DFT results

We ran r²SCAN on K2NHS2O7 (P2_1/c) and found that its minimum N–H interatomic distance is 1.03 angstrom, its minimum N–O interatomic distance is 1.45 angstrom, its minimum S–O interatomic distance is 1.45 angstrom and its minimum K–O interatomic distance is 2.71 angstrom. When Al5GaPBi2Sb3 (Cm) is calculated with PBEsol, the V/N is 28.4 Å^3/atom. When CsTi3O6 (Cmcm) is calculated with r²SCAN (remark: the magnetic order is undecided), the largest site-resolved magnetic moment is 0.38 μ_B, the magnetization is 0.07 T and the energy advantage of parallel spin alignment over the best alternative arrangement is 0.0 meV per magnetic atom. We ran r²SCAN on Ti2InN MAX phase and found that its elastic shear modulus is 97 GPa and its Young's modulus is 239 GPa. We ran r²SCAN on LaOTeSe2 (P4/nmm) and found that its maximum phonon frequency is 502 cm^-1, its mean phonon frequency is 164 cm^-1, its θD (from mean phonon frequency) is 314 K, its widest phononic band gap is 8 cm^-1, its energy of zero-point lattice vibrations is 30.5 meV per atom and its cV(298 K) is 0.264 J/(g K). We ran r²SCAN on YAc(AsO4)2 (I-4) and found that its effective hole mass parallel to the ab plane is 2.9 m₀ and its effective mass of holes in the c direction is 4.7 m₀. When a-Si64C17N11O8 (at.%, ρ = 2.235 g/cm³) is calculated with r2SCAN with HSE06's shift (remark: a learned potential made the glass; this method failed a lab check: refractive index), the n(633 nm) is 3.105. When a-(ZrO2)0.424(Ta2O5)0.176(GeO2)0.259(TeO2)0.141 is calculated with r2SCAN with HSE06's shift (remark: a learned potential made the glass), the calculated Tauc gap energy ET is 4.60 eV and the n(633 nm) is 2.047. We ran PBEsol on Au2PBi (I-42d) (on the lattice of In2PBi) and found that its average DOS within approximately ±0.2 eV of the Fermi level is 0.780 states/eV per atom. We ran r2SCAN+rVV10, Reuss's bound at 300 K on stannite Cu2ZnSiTe4 (I-42m) and found that its Reuss-averaged bulk modulus BR at 300 K (r2SCAN+vdW) is 57.5 GPa. When TiP2O7 (C2/c) is calculated with r²SCAN, the zz component of the Ti electric-field-gradient tensor in its principal axis system is 1.61 ×10²¹ V/m², the EFG asymmetry parameter η at the Ti site is 0.92, the Ti quadrupolar coupling constant CQ (absolute value) is 9.63 MHz, the maximum titanium nuclear quadrupole resonance (NQR) frequency is 1.88 MHz, the zz component of the P electric-field-gradient tensor in its principal axis system is 4.47 ×10²¹ V/m² and the EFG asymmetry parameter η at the P site is 0.09. We ran r²SCAN on B20 CoSi and found that its rms atomic displacement of cobalt per Cartesian direction at 298 K is 0.057 angstrom and its rms atomic displacement of silicon per Cartesian direction at 298 K is 0.061 angstrom. We ran r2SCAN+rVV10 shifted to the HSE06 gap on C12H10Br4Hg2N4 (P-1) and found that its n∞ is 2.01, its electronic dielectric constant is 4.06, its refractive index n (λ = 589 nm) is 2.15, its static electronic birefringence is 0.512, its birefringence at a wavelength of 589 nm is 0.672 and its Abbe value is 8.1. We ran r²SCAN on MgZn12 (I4/mmm) and found that its interband part of Im ε(ω) at a photon energy of 3 eV is 11 and its interband part of Im ε(ω) at a photon energy of 5 eV is 2.0. When Cd2AsAt (I-42d) is calculated with r2SCAN-L, the hole effective mass (harmonic mean over directions) is 0.151 m₀. When TeS (P1) is calculated with r2SCAN+rVV10, the electron DOS effective mass is 0.65 m₀, the Nc at 300 K is 1.3e+19 cm^-3, the splitting between the lowest and second-lowest conduction bands is 0.30 eV, the mh* is 0.40 m₀, the hole DOS effective mass is 1.3 m₀ and the valence-band effective DOS at 300 K is 3.8e+19 cm^-3. We ran r²SCAN on CdPd2F6 (P-1) and found that its calculated bandgap energy is 0.19 eV. We ran r2SCAN and r2SCAN+rVV10 on BiN2F5 (Immm) and found that its static εr is 4.6. We ran HSE06 + spin-orbit coupling on conduction electrons in InTaO4 (Cmmm) and found that its maximum PF/τ at 300 K is 3.8 ×10¹⁰ W/(m K² s), its maximum PF/τ at 600 K is 14 ×10¹⁰ W/(m K² s) and its maximum PF/τ at 900 K is 27 ×10¹⁰ W/(m K² s). When ordered Al0.75In0.25N (Pm-3m) is calculated with HSE06, the calculated bandgap energy is 3.23 eV. When SrPbCdO2Cl2 (Cm) is calculated with PBEsol, the softest optical mode frequency at q = 0 (negative if unstable) is 59.27 cm^-1, the average high-frequency dielectric constant is 4.328 and the isotropically averaged refractive index n(λ → ∞) is 2.080. We ran PET-OMat-S (machine-learned potential) on MnCoNi14 (Amm2) (-1.2% uniaxial strain along [010]) and found that its V/N is 10.9 Å^3/atom. We ran r²SCAN on Mg2GaSbO6 (R3) (temperature: 300, grain: 20) and found that its lattice thermal conductivity along the c axis at 300 K (BTE, r2SCAN) is 10.30 W m-1 K-1. We ran r²SCAN on MgNi6Ge6 (P6/mmm) and found that its axial strain εa (%) at a volume strain of 1% is 0.40 and its percent c-axis strain at 1% volumetric strain is 0.20.